DFT results

full-Heusler FeCo₂Ge
functional: r²SCAN
reflectance (450 nm): 43 %
reflectance (550 nm): 66 %
reflectance (633 nm): 57 %
reflectance (650 nm): 57 %

monoclinic trilithium hexafluorovanadate
functional: r²SCAN+U
electron density of states mass: 25 m_e
effective density of conduction states at 300 K: 3.1e+21 per cm³
distance to the next conduction band of its spin: 0.00 eV
distance to the conduction bottom of the other spin: 1.25 eV
hole density of states mass: 16 m_e
effective density of valence states at 300 K: 1.7e+21 per cm³